r2SCAN run on ReBe2 (P63/mmc) finished: elastic stiffness constant C11 = 508 GPa, elastic stiffness constant C12 = 119 GPa, elastic stiffness constant C13 = 133 GPa, elastic stiffness constant C33 = 506 GPa, elastic stiffness constant C44 = 190 GPa